[r2SCAN+U] MnMgY2O6 (P21/c, no. 14): ΔHf = -3.23 eV per atom
[HSE06 hybrid DFT] CoLiK2Br6 (P-3m1, no. 164): calculated smallest direct gap = 2.73 eV
[DFT (PBE)] Ta3HfN6 (C2/m, no. 12): ρ = 10.63 g/cm3, signed distance to the hull of all other phases (positive above) = 142 meV per atom, energy of cohesion = 7.28 eV per atom, electronic density of states at the Fermi level N(EF) = 0.18 per eV per atom
[AM05+SOC] Pb2SnS3 (I4/mmm, no. 139), uniaxial [001] strain of -0.75%: strain energy per atom = 0.655 meV per atom, axial stress under uniaxial loading (tensile positive) = -1.110 GPa
[DFT (PBEsol)] wurtzite MgTe (P63mc, no. 186): bulk modulus = 36 GPa
[r2SCAN, at 0 K, by one route] NbScMg2O6 (R3, no. 146): spontaneous polarization Ps = 88.6 μC/cm²
[HSE06 hybrid DFT] CuCsCl2 (Cmcm, no. 63): calculated smallest direct gap = 3.50 eV
[PW91] CdI2-type HfS2, -0.8% isotropic strain within the (0001) plane: calculated bandgap = 0.78 eV; vs expt.: unstrained HfS2 (P-3m1): band gap 1.9 eV